Computed values

Compound	Symmetry	Case	Functional	Remark	Result	experiment
Ta₂Ge	I4/mcm	-	r2SCAN+SOC	-	density of states N(E) averaged over approximately E_F ± 0.2 eV 0.464 states/eV per atom	-
BaSrTe₂	P4/mmm	at 300 K	r2SCAN+rVV10	-	κ_L along a in a single 100 nm grain 4.6 W/(m·K); single-grain lattice thermal conductivity κ_l (b axis, 100 nm grain) 4.6 W/(m·K); grain-interior phonon thermal conductivity parallel to c at 100 nm grain size 4.0 W/(m·K)	-
Sr2AlNbO6	Fm-3m	+1.5% uniaxial strain along [111]	PET-MAD-S 1.6+D3(BJ) (machine-learned potential)	-	strain energy per atom 2.409 meV/atom; uniaxial stress (+ tensile, − compressive) 4.377 GPa	-
Pr2Cd6O8(O2)	P21/c	-	DFT (r2SCAN)	-	cell volume per atom 15.4 Å^3/atom	-
NiAu(CN)₄	Cmcm	-	r2SCAN+rVV10	-	mass per unit volume 3.67 g cm⁻³; signed distance to the hull of all other phases (positive above) 598 meV/atom; cohesive energy E_c 5.30 eV atom⁻¹	-
GdIr₂Ga₂	I4/mmm	-	hybrid DFT (HSE06)	without LO-TO splitting	top zone-centre optical mode 260 cm^-1	-
MnTiTe2	R-3m	double counting: fixed, bands: pbesol, kelvin: 600	PBEsol+DMFT at 600 K with a fixed double counting	-	share of the density of states projected onto magnetic ions at the poorer gap edge in dynamical mean-field theory (0 if there is no gap or a wide band sets it) 0.00 %; site-averaged persistent magnetic moment μ_Mn in DMFT 4.12 μB	-
IrPt₂Pd	P4/mmm	-	DFT (r2SCAN)	-	lowest ω_opt(Γ) (< 0 if imaginary) 84.29 cm^-1	-
HfTiP₂	P-3m1	-	DFT (r2SCAN)	-	DOS at E_F 0.32 per eV per atom	-
C₁₄H₁₀	P2₁	-	r2SCAN with spin–orbit coupling	-	VB spin splitting 0.00 meV; SOC-induced conduction-band spin splitting 0.00 meV	-
Cs₃RbPb₄I₁₂	Pm	-	AM05	-	conduction-band effective mass 0.51 m_0	-
Co₃Si	P6₃/mmc	-	DFT (r2SCAN)	-	volume dependence of the magnetic moment, ∂ln m/∂ln V 1.24; modulus of hydrostatic compression 219 GPa	-
Hf4ZrTiN4O6	Cm	at 4 GPa	DFT (r2SCAN)	-	onset of the high-absorption region (α ≥ 10/μm) 2.970 eV; reflectance at 589 nm 18.81 %; index of refraction at 589 nm 2.531; k (589 nm) 0.000; index of refraction at 193 nm 2.445; k (193 nm) 1.035	-
NiRhP	P4/nmm	(100) surface, ending in NiRhP over NiRhP	DFT (r2SCAN)	-	outward relaxation of surface Ni atoms relative to the slab center 0.01 Å; outward relaxation of surface Rh atoms relative to the slab center -0.23 Å; outward relaxation of surface P atoms relative to the slab center -0.07 Å	-
Ba₈In₂Bi	C2/m	-	DFT (r2SCAN)	-	In magnetic moment -0.09 μB; Bi magnetic moment -0.04 μB	-
Mg₁₄Rh₆IrCu₂₁	R-3	-	DFT (r2SCAN)	-	cell volume per atom 14.4 Å^3/atom	-
GaI (gallium(I) iodide)	C2/m	-	r2SCAN+D3(BJ)	-	cell volume per atom 37.4 Å^3/atom	-
FrSr2Ta3O10	P4/mmm	-	hybrid DFT (HSE06)	-	computed E_g^dir 3.90 eV; computed SOC-corrected band gap 3.42 eV; computed minimum direct band gap with spin-orbit coupling 3.76 eV	-
AgCr₄SnSe₈	F-43m	-	DFT (r2SCAN)	-	magnitude of the spin contribution to the chromium magnetic moment in the presence of SOC 2.98 μB; total spin moment (SOC included) 12.03 μB per formula unit	-
AgInTeS	Cc	-	r2SCAN+rVV10 and r2SCAN	-	elastic tensor component C44 21.7 GPa; elastic tensor component C55 20.6 GPa; elastic tensor component C66 8.8 GPa; elastic tensor component C15 -2.7 GPa; elastic tensor component C25 2.0 GPa; elastic tensor component C35 -1.5 GPa	-
Ce2WC2	P42/mnm	-	DFT (r2SCAN)	-	average Bader charge of Ce 1.20 e; average Bader charge of W 1.00 e; average Bader charge of C -1.70 e	-
BaAl4Se7	Pc	on the r2SCAN+rVV10 structure	B3LYP	-	computed bandgap energy 3.84 eV	-
LaP2	Cc	-	DFT (r2SCAN)	-	mass per unit volume 4.78 g cm⁻³; signed distance to the hull of all other phases (positive above) -17 meV/atom; cohesive energy E_c 4.84 eV atom⁻¹	density 4.86 g/cm³ (high-temperature LaAs2 type, single crystal)
Y₅ScP₆	C2/m	-	DFT (r2SCAN)	-	closest Sc–P contact distance 2.75 Å; closest Y–P contact distance 2.81 Å	-
LaFeCo2	R-3m	-	DFT (r2SCAN)	-	ε_2^inter(0.5 eV) 73; ε_2^inter(0.75 eV) 45; ε_2^inter(1 eV) 32; ε_2^inter(1.25 eV) 27; ε_2^inter(1.5 eV) 25; ε_2^inter(2 eV) 21	-
Sc₆CO₃N₂	C2/m	-	DFT (r2SCAN)	-	dip position in the reflection spectrum 570 nm; reflectivity at the dip 3 %	-
GaN–amorphous Si₀.₈Ta₀.₂O₁.₂₈N₀.₅₅ interface	-	-	DFT (r2SCAN)	a learned potential made the glass	insulator density 3.555 g cm⁻³; optical dielectric constant of the insulator 2.974	-
MgCrS2	C2/c	(11-2) surface	DFT (r2SCAN)	-	γ_surf 0.59 J/m2	-
Ti₂Ni₃	C2/m	-	DFT (PBEsol)	without LO-TO splitting	top zone-centre optical mode 299 cm^-1	-
YCrTeO6	P-31c	(10-10) surface, ending in Cr (out of CrTe) over half a plane of O, half a plane of O, Te (out of CrTe) and Y2O4	r2SCAN+U	-	outward relaxation of surface Cr atoms relative to the slab center -0.25 Å	-
CuZr	R-3m	-	DFT (r2SCAN)	-	computed bandgap energy 0.00 eV	-
YCoHfN₃	C2/m	-	DFT (r2SCAN)	-	ΔH_f -1.21 eV atom⁻¹	-